Simulation summary

formula & space group & case & theory & remark & result \\
\hline
Ca3 Pd1 & Cmcm & - & r²SCAN & - & real permittivity ε′ at 633 nm -8.6; imaginary permittivity ε″ at 633 nm 6.1 \\
Al4 Ba1 Na2 O16 Si4 & Iba2 & - & r2SCAN + spin-orbit coupling & - & valence-band spin-splitting energy 0.00 meV; spin-orbit-induced spin splitting in the conduction band 0.00 meV \\
PbBi2Nb2O9 & Cmc21 & - & r²SCAN & - & highest polar longitudinal optical phonon frequency 883 cm^-1 \\
non-crystalline (Al₂O₃)₀.₃₉₅(TiO₂)₀.₄₅(La₂O₃)₀.₁₅₅ & - & - & r2SCAN+rVV10 & a learned potential made the glass & ρ 4.230 g/cm^3; E-modulus 117.680 GPa; avg. CN of cations 5.496; mean bond length 2.059 Å; formation energy -3.390 eV per atom \\
Cu2 H1 O5 V1 & P2₁2₁2₁ & - & r2SCAN+U & - & energy above the convex hull 0.0 meV per atom; mass density 4.44 g/cm^3 \\
Hf4 Mg1 Ru5 & P4/mmm & - & r²SCAN & - & average Bader charge of Mg 1.57 e; average Bader charge of Hf 1.56 e; average Bader charge of Ru -1.56 e \\
Ag2 Cd1 O4 & I4₁/amd & - & r²SCAN & - & average phonon frequency of the Ag atoms 194 cm^-1; average phonon frequency of the Cd atoms 114 cm^-1; average phonon frequency of the O atoms 418 cm^-1 \\
Ag2 Hg1 S4 Si1 & I-42m & v_Hg center, in the growth that favours it most & r2SCAN with HSE06 band edges & - & formation energy with the Fermi level at midgap 0.99 eV \\
alpha-quartz germania & - & (v_O–P_Ge) defect complex & HSE & P_Ge–v_O(0) is lower with its parts further apart & (+/0) thermodynamic transition level above the valence band edge 4.70 eV; (+/0) thermodynamic transition level below the conduction band edge 0.77 eV; (0/-) thermodynamic transition level above the valence band edge 4.92 eV; (0/-) thermodynamic transition level below the conduction band edge 0.54 eV \\
strontium zinc oxide & R-3m & - & GGA-PBEsol & - & C13 51.03 GPa; C33 189.4 GPa; C44 4.20 GPa; Hill-averaged Poisson ratio 0.395 \\
cesium tetraiodozincate & Pnma & - & r²SCAN & - & r2SCAN E_g w/o SOC 3.88 eV \\
Cu as an interstitial at the interface of C49-TiSi2(021) on Si(110) & - & 0.6×10¹⁴ per cm² & r²SCAN & another sort of site lies lower; the contact is strongly strained; an idealized interface; this method failed its lab check & E_seg (from bulk Si) -1.93 eV; dopant segregation energy, C49-TiSi₂ bulk to interface -1.45 eV \\